{"compound": "SrLa3Mg2", "space_group": "#123", "method": "PBEsol", "unit-cell volume [Å³]": 205.0, "number of formula units Z": 1}
{"compound": "Au5Pt", "space_group": "#189", "method": "EAM (force field)", "unit-cell volume (Z = 1) [Å³]": 99.91, "volume per atom [Å³]": 16.65}
{"compound": "Y4ZrN4F2", "space_group": "#164", "method": "r2SCAN+rVV10", "unit-cell volume [Å³]": 150.8, "number of atoms in the cell": 11, "volume per atom [Å³]": 13.71}
{"compound": "Ca2AlVO6", "space_group": "Fm-3m", "method": "r²SCAN", "unit-cell volume (40 atoms) [Å³]": 414.2}
{"compound": "chalcopyrite CGSe", "method": "SevenNet-0+D3(BJ) (machine-learned potential)", "unit-cell volume [Å³]": 346.9, "number of atoms in the cell": 16, "volume per atom [Å³]": 21.68}
{"compound": "TlRuV2O8", "space_group": "#12", "method": "r²SCAN", "unit-cell volume [Å³]": 384.2, "number of atoms in the cell": 24}
{"compound": "KYS2", "space_group": "#166", "method": "LDA", "unit-cell volume (hexagonal axes, 12 atoms) [Å³]": 287.9}
{"compound": "Sm3Tl5", "space_group": "#63", "method": "r²SCAN", "unit-cell volume [Å³]": 883.5, "number of atoms in the cell": 32, "volume per atom [Å³]": 27.61}
{"compound": "In2AlNAs2", "space_group": "#156", "method": "LDA", "unit-cell volume (6 atoms) [Å³]": 127.2}
{"compound": "CaHfN2", "space_group": "#141", "method": "PET-OMAD-S (machine-learned potential)", "unit-cell volume (16 atoms) [Å³]": 201.5}
{"compound": "NaGaGeSe2S2", "space_group": "#5", "method": "SCAN", "unit-cell volume (14 atoms) [Å³]": 360.4, "volume per atom [Å³]": 25.75}
{"compound": "Ba2SrTi2O7", "space_group": "#139", "method": "HSE06", "unit-cell volume [Å³]": 330.0, "number of formula units Z": 2}
{"compound": "CdSeO4", "space_group": "Pmn21", "method": "r²SCAN", "unit-cell volume (Z = 2) [Å³]": 162.4}
{"compound": "NbNi2Mg", "space_group": "P4/mmm", "method": "SevenNet-0 (machine-learned potential)", "unit-cell volume [Å³]": 59.72, "number of formula units Z": 1}
{"compound": "TaSiC2", "space_group": "#156", "method": "r²SCAN", "unit-cell volume [Å³]": 49.18, "number of atoms in the cell": 4}
{"compound": "In3AlN4", "space_group": "#166", "method": "PET-MAD-S 1.6 (machine-learned potential)", "unit-cell volume (hexagonal axes, 24 atoms) [Å³]": 275.8}